First-principles data

Nb2CoIr9 (space group P4/mmm)
functional: DFT (r2SCAN)
second-order elastic constant C$_{11}$: 516 GPa
second-order elastic constant C$_{12}$: 222 GPa
second-order elastic constant C$_{13}$: 240 GPa
second-order elastic constant C$_{33}$: 508 GPa
second-order elastic constant C$_{44}$: 239 GPa
second-order elastic constant C$_{66}$: 244 GPa

BaCuO$_2$ (space group P4/mmm)
functional: PBEsol+DMFT
largest paramagnetic-state d-shell local moment at long times: 0.098 μ_B
instantaneous d-shell moment (maximum over sites): 0.674 μ_B
quasiparticle mass enhancement: 1.224

Ta$_2$TiSiC$_4$ (space group P3m1)
functional: DFT (r2SCAN)
mean atomic volume: 12.9 Å³/atom

AgSc$_5$Te$_8$ (space group F$\bar{4}$3m)
functional: r2SCAN+rVV10
average Ag Bader charge: 0.19 e
average Sc Bader charge: 1.70 e
average Te Bader charge: -1.09 e

PaCl5 (space group C2/c), (001) surface, ending in Cl over Cl and PaCl
functional: r2SCAN+rVV10
outward shift δz of outer Cl atoms with respect to mid-slab: 0.49 Å

LaNi2Ga2 (space group P4/nmm)
functional: DFT (r2SCAN)
avg. Bader vol. (La): 21.1 Å³
avg. Bader vol. (Ni): 16.1 Å³
avg. Bader vol. (Ga): 16.6 Å³

CeI2Br2 (space group C2/c)
functional: r2SCAN+rVV10
EFG tensor eigenvalue V$_{zz}$ for Ce: -6.91 ×10²¹ V/m²
quadrupole asymmetry parameter for cerium: 0.77
EFG tensor eigenvalue V$_{zz}$ for I: -16.0 ×10²¹ V/m²
quadrupole asymmetry parameter for iodine: 0.30
magnitude of C$_Q$(I): 266 MHz
highest ν$_{NQR}$(I): 78.3 MHz

W$_8$Cr (space group I4/mmm)
functional: DFT (r2SCAN)
W 5d projected DOS at the Fermi level (states/eV per W atom): 0.31
Cr 3d projected DOS at the Fermi level (states/eV per Cr atom): 0.60